DFT results

Task: estimate the r²SCAN result for Al₃InMg₂O₈ (Cm) (remark: doubtful).
Answer: hole effective mass mh* harmonically averaged over directions 1.800 m0